{"formula": "NdSe2(100) (P2_1/c)/BeTe(110) (F-43m)", "xc": "r²SCAN+rVV10 with HSE06 band edges", "remark": "4f levels left out", "Ev(NdSe2) - Ev(BeTe) [eV]": -0.29, "Ec(NdSe2) - Ec(BeTe) [eV]": -2.23}
{"formula": "VPt9Sn2", "sg": "P4/mmm", "xc": "DFT (r2SCAN)", "electric field gradient (EFG) Vzz at vanadium nuclei [×10²¹ V/m²]": -3.30, "EFG asymmetry parameter η at the V site": 0.00, "absolute value of the nuclear quadrupole coupling constant of vanadium [MHz]": 4.15, "highest zero-field quadrupole resonance frequency of the V nuclei [MHz]": 0.890, "electric field gradient (EFG) Vzz at tin nuclei [×10²¹ V/m²]": 1.65, "EFG asymmetry parameter η at the Sn site": 0.00}